NaPdF6 (R-3) by HSE → magnitude of the largest Pd magnetic moment within atomic spheres 0.45 μB
IrRb3Cs2O6 (C2/m, no. 12) by HSE → magnitude of the largest Ir magnetic moment within atomic spheres 0.80 μB, magnitude of the largest O magnetic moment within atomic spheres 0.25 μB
W2NbSe2S4 (R3m, no. 160) by HSE → magnitude of the largest Nb magnetic moment within atomic spheres 0.51 μB
Pd2KRb3As2 (Pm, no. 6) by HSE → magnitude of the largest Pd magnetic moment within atomic spheres 0.17 μB, magnitude of the largest As magnetic moment within atomic spheres 0.16 μB
TcMnBr6 (P-31m, no. 162) by HSE → magnitude of the largest Mn magnetic moment within atomic spheres 4.49 μB, magnitude of the largest Tc magnetic moment within atomic spheres 2.25 μB
LiCoRhF6 (P42nm) by HSE → magnitude of the largest Co magnetic moment within atomic spheres 2.65 μB
SnNi6Te2 (I4mm, no. 107) by HSE → magnitude of the largest Ni magnetic moment within atomic spheres 0.87 μB
RhNi5Se8 (F-43m, no. 216) by HSE → magnitude of the largest Ni magnetic moment within atomic spheres 1.18 μB, magnitude of the largest Rh magnetic moment within atomic spheres 1.05 μB, magnitude of the largest Se magnetic moment within atomic spheres 0.10 μB
Mo4WFe5Sr10O30 (P-1, no. 2) by HSE → magnitude of the largest Fe magnetic moment within atomic spheres 3.96 μB, magnitude of the largest Mo magnetic moment within atomic spheres 0.45 μB, magnitude of the largest O magnetic moment within atomic spheres 0.13 μB
C18H24CuN6O10 (P-1, no. 2) by HSE → magnitude of the largest Cu magnetic moment within atomic spheres 0.77 μB
FeZn3Ca4Si8O24 (P1, no. 1) by HSE → magnitude of the largest Fe magnetic moment within atomic spheres 3.46 μB
Cu2CoFe3P6O24 (R3, no. 146) by HSE → magnitude of the largest Fe magnetic moment within atomic spheres 4.00 μB, magnitude of the largest Co magnetic moment within atomic spheres 3.11 μB, magnitude of the largest Cu magnetic moment within atomic spheres 1.04 μB
Pt2YBa3O9 (P-3m1, no. 164) by HSE → magnitude of the largest Pt magnetic moment within atomic spheres 0.18 μB, magnitude of the largest O magnetic moment within atomic spheres 0.11 μB
RbKCuF4 (Cmcm) by HSE → magnitude of the largest Cu magnetic moment within atomic spheres 0.83 μB
SnFeLi4O6 (C2, no. 5) by HSE → magnitude of the largest Fe magnetic moment within atomic spheres 3.35 μB
double perovskite CrAgCs2Br6 by HSE → magnitude of the largest Cr magnetic moment within atomic spheres 2.98 μB
Ag6SbF12 (R-3, no. 148) by HSE → magnitude of the largest Ag magnetic moment within atomic spheres 0.11 μB
Ga2MnO4 (C2/m, no. 12) by HSE → magnitude of the largest Mn magnetic moment within atomic spheres 4.25 μB; vs measured: Ga2MnO4 (cubic, Fd-3m): ordered moment 3.6 μB (for Mn, 4.2 K)
MnMg14CaO16 (P4/mmm, no. 123) by HSE → magnitude of the largest Mn magnetic moment within atomic spheres 4.19 μB
RhCa2O4 (Pbam, no. 55) by HSE → magnitude of the largest Rh magnetic moment within atomic spheres 0.60 μB
Ta3IrK2O12 (R-3m, no. 166) by HSE → magnitude of the largest Ir magnetic moment within atomic spheres 0.84 μB, magnitude of the largest O magnetic moment within atomic spheres 0.11 μB
RbAg2MnCl8 (P-1) by HSE → magnitude of the largest Mn magnetic moment within atomic spheres 3.74 μB, magnitude of the largest Ag magnetic moment within atomic spheres 0.40 μB, magnitude of the largest Cl magnetic moment within atomic spheres 0.23 μB
MoGaO3 (C2/c, no. 15) by HSE → magnitude of the largest Mo magnetic moment within atomic spheres 1.73 μB
V4CrFeO12 (C2, no. 5) by HSE → magnitude of the largest Fe magnetic moment within atomic spheres 4.03 μB, magnitude of the largest Cr magnetic moment within atomic spheres 2.40 μB, magnitude of the largest V magnetic moment within atomic spheres 0.72 μB, magnitude of the largest O magnetic moment within atomic spheres 0.13 μB